Computed values

Ni7VO16 (P-3m1); r²SCAN+U+rVV10 (remark: the magnetic order is undecided); total magnetic moment: 1.00 μB per formula unit
tetragonal MgMnSn (P4/nmm); r²SCAN+rVV10; total magnetic moment: 0.00 μB per formula unit
rhombohedral NaRhF6 (R-3); mBEEF (remark: other calculations of this phase find no net moment); total magnetic moment: 2.0 μB per formula unit
orthorhombic CuAlSeS (Pna2_1); hybrid DFT (HSE06); total magnetic moment: 0.00 μB per formula unit
TbB2 (P6/mmm); DFT (r2SCAN) (remark: 4f moments left out); total magnetic moment: 0.00 μB per formula unit
monoclinic Co2PdPtFe8 (C2/m); optPBE-vdW (remark: another spin order may be lower); total magnetic moment: 24.51 μB per formula unit
LaZr5N4 (C2/m); DFT (r2SCAN); total magnetic moment: 0.00 μB per formula unit
AgGaSi2As4 (I-4); DFT (r2SCAN); total magnetic moment: 0.00 μB per formula unit
tetragonal Li2ZnTiO4 (I-42m); r²SCAN+U; total magnetic moment: 0.00 μB per formula unit
Cu3NiO6 (R3); r²SCAN+U; total magnetic moment: 1.0 μB per formula unit
tetragonal CsMnAs (P4/nmm); r²SCAN+rVV10; total magnetic moment: 0.00 μB per formula unit
orthorhombic ZrTi2N (Cmmm); DFT (r2SCAN); total magnetic moment: 0.00 μB per formula unit
hexagonal Ti3Pd2PtIn3 (P-62m); DFT-PBEsol (remark: another spin order may be lower); total magnetic moment: 1.18 μB per formula unit
orthorhombic Cr4C3N (Fmm2); DFT (r2SCAN); total magnetic moment: 0.00 μB per formula unit
triclinic YMo16O44 (P1); r²SCAN+U; total magnetic moment: 1.00 μB per formula unit
tetragonal Mg6RuS6O2 (I4/mmm); hybrid DFT (HSE06) (remark: another spin order may be lower); total magnetic moment: 2.00 μB per formula unit
hexagonal Lu2VSi3 (P6_3/mmc); DFT (r2SCAN); total magnetic moment: 1.91 μB per formula unit
monoclinic NpTaO5 (C2/c); r²SCAN+U; total magnetic moment: 0.00 μB per formula unit
CoCuC8N12 (Cmmm); PBEsol+SOC (remark: not the ground state; doubtful); total magnetic moment: 2.00 μB per formula unit
hexagonal Mo2Ru3Ni (P-6m2); optPBE-vdW; total magnetic moment: 0.00 μB per formula unit
tetragonal CeIrAl4Sn2 (P4/mmm); mBEEF (remark: another spin order may be lower); total magnetic moment: 1.23 μB per formula unit
trigonal Pb2CdF6 (P31c); DFT (r2SCAN); total magnetic moment: 0.00 μB per formula unit
CoAl2O4 spinel; DFT (r2SCAN); total magnetic moment: 0.00 μB per formula unit
NiO (P4/nmm); DFT (LDA) (remark: doubtful); total magnetic moment: 0.00 μB per formula unit